Formula, Symmetry, Functional, Remark, Result
Li5SrBeN3, C2/m, r2SCAN, -, magnetic moment 0.00 μB/formula unit
Na2Pd3Ge, R-3m, r2SCAN+rVV10, -, magnetic moment per formula unit 0.00 μB
Sm4N2Se3, C2/m, r2SCAN, 4f moments left out, magnetic moment per formula unit 0.00 μB
Fe2Co3Sn, P-3m1, HSEsol, -, total spin moment 11.00 μB/formula unit
NaAcS2, I4_1/amd, r2SCAN+rVV10, -, total magnetic moment 0.00 μB per formula unit
Zr3MoV2Si3, Amm2, PBEsol, another spin order may be lower, magnetic moment 2.60 μB/formula unit
K4LiSn2N3, P2_12_12_1, r2SCAN, -, net magnetic moment 0.00 μB per formula unit
AgCo2GaSe4, Pmn2_1, r2SCAN+rVV10, -, magnetic moment 0.00 μB per formula unit
PbPtTe, P2_13, r2SCAN+rVV10, -, net magnetic moment 0.00 μB per formula unit
Y7Cu16NbO32, C2, r2SCAN+U, the magnetic order is undecided, total magnetic moment per formula unit 10.00 μ_B
Sc4Rh3Sb3, I-43d, r2SCAN, -, total spin moment 0.00 μB per formula unit
EuLiSF, P4/nmm, PBEsol+U, another spin order may be lower, total spin moment 7.0 μB/formula unit
RbCu3Te3, P6_3/m, r2SCAN, the magnetic order is undecided, magnetic moment 0.9 μB per formula unit
CsCl-type LuPd, -, rev-vdW-DF2, -, net magnetic moment 0.00 μB per formula unit
CdCoO2, P4/mmm, PBE, not the ground state, magnetic moment per formula unit 3.00 μB
ZrTi2H4, I4_1/a, r2SCAN, -, magnetic moment 0.00 μB per formula unit
Sc2NbMo2C4H, R3m, PBEsol, -, total spin moment 0.00 μB per formula unit
MnCl2, P-1, PBE, -, magnetic moment 0.00 μB per formula unit
W7S22, P1, r2SCAN+rVV10, -, total magnetic moment per formula unit 0.00 μ_B
BaSr2IrO6, C2/m, PBEsol, another spin order may be lower, magnetic moment per formula unit 2.88 μB
AgScSnSe4, Imma, r2SCAN, -, net magnetic moment 0.00 μB per formula unit
(H3O)NO3, Pna21, r2SCAN+rVV10, -, magnetic moment 0.00 μB/formula unit
Hf2TiV2Se10, P-3m1, PBEsol+SOC, another spin order may be lower, total magnetic moment per formula unit 2.20 μ_B
FePt2Pd6, C2/m, LDA, another spin order may be lower, magnetic moment 4.64 μB per formula unit
Ba4AsBr5, Immm, r2SCAN, -, net moment per formula unit 0.00 μB
SrInON, R3m, r2SCAN, -, total spin moment 0.00 μB per formula unit
EuNiN, P42/mmc, r2SCAN, -, magnetic moment 6.01 μB per formula unit
VFe, Pm-3m, r2SCAN, doubtful, total magnetic moment 0.81 μB per formula unit
Y5GaTe5, C2/m, HSE06, -, magnetic moment 0.00 μB/formula unit
KInS2, I-42d, HSEsol, -, magnetic moment per formula unit 0.00 μB
B3AsS6, R3, r2SCAN, -, total spin moment 0.00 μB per formula unit
Ca3CTe, P4/mbm, r2SCAN, -, magnetic moment 0.00 μB/formula unit